{"compound": "Sr2CrN3", "space_group": "P-1", "system": "(001) surface, 6.0 Å film", "method": "HISS", "surface ionization energy [eV]": 4.27}
{"compound": "C18H6Mg3O12", "space_group": "R-3", "method": "r²SCAN+rVV10", "field gradient Vzz (H) [×10²¹ V/m²]": 2.75, "field gradient's asymmetry (H)": 0.02, "quadrupole coupling size (H) [MHz]": 0.190, "highest NQR line (H) [MHz]": 0.144}
{"compound": "Dy₃Sb₅O₁₂", "space_group": "I-43m", "method": "DFT-HSE06", "remark": "4f levels left out", "calculated least direct gap [eV]": 4.26}
{"compound": "Zr6ZnSn", "space_group": "Pm-3", "system": "(211) surface, ending in 2 Zr over Zr2ZnSn", "method": "DFT-r2SCAN", "outer atoms move out from slab middle (Zr) [Å]": -0.24}